Simulation summary

## (11-1) ordered CuGaTe<sub>1.5</sub>S<sub>0.5</sub> surface (#5), outermost layer Cu, subsurface Te, from the bulk band edges
HSE results
conduction band minimum below the vacuum level: 3.81 eV

## ZnS (10-10) [P6<sub>3</sub>mc]/PbTiO<sub>3</sub> (100) [P4mm] stack
r2SCAN+rVV10 results
work per unit area to separate the interface into two free surfaces: 0.881 J m⁻²
d<sub>min</sub> (film–substrate): 1.99 Å
interfacial dipole: 1.20 eV

## CuGe<sub>2</sub>SeTe<sub>2</sub> (#44)
DFT-LDA results
DOS near E<sub>F</sub> (about ±0.2 eV): 0.479 states/eV per atom

## Sn<sub>4</sub>PtPd<sub>2</sub> (#166)
r²SCAN results
remark: metallic, and in good metals electrons carry most of the heat
Pugh's ratio B/G: 3.08
P-wave velocity V<sub>P</sub>: 3.97 km s⁻¹
transverse sound velocity: 1.89 km s⁻¹
mean acoustic wave velocity: 2.13 km s⁻¹
Debye temp.: 229 K
κ<sub>L</sub>,min: 0.56 W/mK

## MgGeAs<sub>2</sub> (110) [I-42d]/MgGeP<sub>2</sub> (110) [I-42d] interface
r2SCAN+rVV10 with HSE06 band edges results
remark: not checked against measurements
valence band offset (MgGeAs<sub>2</sub> relative to MgGeP<sub>2</sub>): 0.50 eV
conduction band offset (MgGeAs<sub>2</sub> relative to MgGeP<sub>2</sub>): -0.07 eV

## KGaSe<sub>2</sub>O<sub>6</sub> (#62)
r²SCAN results
average on-site harmonic force constant for potassium: 34 N/m
average on-site harmonic force constant for gallium: 246 N/m
average on-site harmonic force constant for selenium: 566 N/m
average on-site harmonic force constant for oxygen: 237 N/m

## Sr2MgZn (P4/mmm)
HISS results
wavenumber of the lowest-lying optical phonon at the Brillouin zone centre (negative if imaginary): 75.96 cm⁻¹

## barium cerate (#74)
r²SCAN results
bandgap pressure coefficient α<sub>P</sub>: 9.4 meV/GPa
computed derivative of the band gap with respect to ln V: -1.12 eV
computed logarithmic volume derivative of the minimum direct bandgap: -1.12 eV
bulk modulus: 119 GPa

## Ba<sub>3</sub>NaSi<sub>23</sub> silicon clathrate
r²SCAN results
remark: metallic, and in good metals electrons carry most of the heat
Pugh's ratio B/G: 1.61
P-wave velocity V<sub>P</sub>: 6.82 km s⁻¹
transverse sound velocity: 3.97 km s⁻¹
mean acoustic wave velocity: 4.41 km s⁻¹
Debye temp.: 482 K
κ<sub>L</sub>,min: 1.1 W/mK

## Cs8AuBr3 (R-3m)
r2SCAN+rVV10 results
number of interstitial electrons per formula unit: 0.69

## Cr<sub>1.5</sub>Fe<sub>1.5</sub>C (#62), randomly mixed alloy
r²SCAN results
alloy mixing energy E<sub>mix</sub>: 37.1 meV atom⁻¹
mixing enthalpy interaction parameter: 0.198 eV per shared site
net spin moment m<sub>s</sub>: 0.77 μB per atom
mass per unit volume: 7.43 g/cm^3
volume in excess of the Vegard's law prediction: 0.3 %

## Ba2Tb2Co4O11 (P2)
r2SCAN+U results
σ<sub>abs</sub>/V for a small spherical nanoparticle in water at λ = 400–700 nm: 15 μm²/μm³
σ<sub>abs</sub>/V for a small spherical nanoparticle in water at λ = 700–1350 nm: 8.1 μm²/μm³

## disilicon dinitride oxide (#36), N monovacancy (VN)
HSE results
remark: v_N(+3) can rearrange into a lower defect; v_N can rearrange into a lower defect
metastable E(3+/2+) - E<sub>VBM</sub>: 0.88 eV
metastable E<sub>CBM</sub> - E(3+/2+): 5.73 eV

## Ta2O5 (Cm), Ti on Ta's site, site 2a at 0.48 0 0.45
r2SCAN with HSE06 band edges results
E(-/2-) - E<sub>VBM</sub>: 4.18 eV
E<sub>CBM</sub> - E(-/2-): 0.46 eV

## (110) GaCuRhTa surface (#216), 10.8 Å thick film
optB88-vdW results
work function: 4.92 eV

## ZnFeZr<sub>6</sub> (#139)
r²SCAN results
total magnetic moment per atom: 0.00 μB per atom